DFT results

Pm-3m NbIr3(110) on I-42d CuAlS2(101); r2SCAN+rVV10; shortest distance across 2.26 Å; interface dipole 0.00874 eV
VN(100) on CrN(100); r2SCAN+rVV10; shortest distance across 2.07 Å
Fm-3m HfN(100) on I41/amd ScVO4(110); r2SCAN+rVV10; shortest distance across 1.97 Å; interface dipole -2.89 eV
trigonal SiO2(10-10) on Mg2PN3(100); r2SCAN+rVV10; shortest distance across 1.73 Å
NbP(001) on GeS(001); r2SCAN+rVV10; shortest distance across 2.36 Å
Co2Si(101) on RbLaS2(0001); r2SCAN+rVV10; shortest distance across 3.20 Å; interface dipole 2.42 eV
Al(110) on Zn3P2(100), coincidence cell 2; r2SCAN+rVV10; shortest distance across 2.32 Å; interface dipole -0.526 eV
TaB2(0001) on AlGa3N4(010) [wurtzite (11-20)]; r2SCAN+rVV10; shortest distance across 2.11 Å; interface dipole 1.08 eV
BaNb7O9(001) on SrO(100); r2SCAN+rVV10; shortest distance across 2.39 Å; interface dipole 1.35 eV
Fm-3m LaTe(100) on Fm-3m MgO(100), fit 2; r2SCAN+rVV10; shortest distance across 3.26 Å; interface dipole 0.420 eV
Ti5Al2C3(0001) on hexagonal MoS2(0001); r2SCAN+rVV10; shortest distance across 2.49 Å; interface dipole -0.19 eV
MnIr(110) on cubic BN(110); r2SCAN+rVV10; shortest distance across 1.93 Å; interface dipole -0.58 eV
SrRuO3(100) on Gd2O3(110); r2SCAN+rVV10; shortest distance across 2.18 Å; interface dipole 1.50 eV
XeF4(10-2) on Pb2ZrTiO6(100) [perovskite (110)]; r2SCAN+rVV10; shortest distance across 1.97 Å
Cmcm YSi(010) on Cmc21 Sr2Nb2O7(010); r2SCAN+rVV10; shortest distance across 2.15 Å; interface dipole -1.07 eV
Cr(110) on cubic Pr2O3(110); r2SCAN+rVV10; shortest distance across 2.00 Å; interface dipole 3.39 eV
Cu2GeTe3(121) on NdPt2(111); r2SCAN+rVV10; shortest distance across 2.40 Å
Ta(110) on BaCu4S3(021); r2SCAN+rVV10; shortest distance across 2.40 Å; interface dipole 1.20 eV
P4/nmm WO3(001) on P-43m Cu3VS4(100); r2SCAN+rVV10; shortest distance across 2.02 Å
F-43m AlP(110) on Im-3 IrSb3(110); r2SCAN+rVV10; shortest distance across 2.38 Å
I4/mcm TiSb2(110) on P41212 SiO2(101); r2SCAN+rVV10; shortest distance across 2.00 Å; interface dipole -2.14 eV
Fe(110) on NbAs(001); r2SCAN+rVV10; shortest distance across 2.55 Å
ZnGa2Te4(100) on Si(100); r2SCAN+rVV10; shortest distance across 2.47 Å; interface dipole 0.499 eV
VH2(111) on rhombohedral LaAlO3(0001); r2SCAN+rVV10; shortest distance across 2.11 Å; interface dipole 2.14 eV
P63/mmc Co(0001) on Fm-3m ZrO2(111); r2SCAN+rVV10; shortest distance across 2.03 Å; interface dipole 0.952 eV
P4/mmm MnGa(110) on P-3m1 CaMg2Sb2(0001); r2SCAN+rVV10; shortest distance across 2.63 Å; interface dipole 1.23 eV
TiC(100) on SiC2N4(100); r2SCAN+rVV10; shortest distance across 1.87 Å; interface dipole -2.28 eV
Fm-3m Pd(110) on Pbcn BiVO4(010); r2SCAN+rVV10; shortest distance across 2.04 Å; interface dipole -0.496 eV
Sn(100) on CaSc2O4(100); r2SCAN+rVV10; shortest distance across 2.19 Å; interface dipole 1.45 eV
TiAlN2(001) [rock salt (100)] on Cu2O(110); r2SCAN+rVV10; shortest distance across 1.76 Å; interface dipole -2.76 eV
Cu(111) on ScAlCO(10-11); r2SCAN+rVV10; shortest distance across 1.99 Å; interface dipole 2.05 eV
Ni3Sn4(001) on InAs(100); r2SCAN+rVV10; shortest distance across 2.24 Å; interface dipole -0.995 eV